DFT results

DFT-PBEsol predicts that low cristobalite (silicon(IV) oxide) has a unit cell volume (12 atoms) of 177.7 Å³.
DFT (r2SCAN) predicts that tetragonal Na<sub>4</sub>OI<sub>2</sub> (I4/mmm) has a unit cell volume (Z = 2) of 343.4 Å³ and a volume per atom of 24.53 Å³.
PET-MAD-S 1.6 (machine-learned potential) gives trigonal Al<sub>3</sub>NAsSb (P3m1) a unit cell volume (12 atoms) of 241.4 Å³.
optB86b-vdW gives trigonal NaLi<sub>8</sub>Sb<sub>3</sub> (P-3m1) a unit cell volume of 217.4 Å³ and a number of atoms in the cell of 12.